Simulation summary

delafossite copper(I) chromite, (01-12) facet by the study of adsorption in HSE06 (starting from r²SCAN's structures) → adsorption energy of O by HSE06 2.34 eV, adsorption energy of CO by HSE06 -0.48 eV, adsorption energy of O less that of CO by HSE06 2.81 eV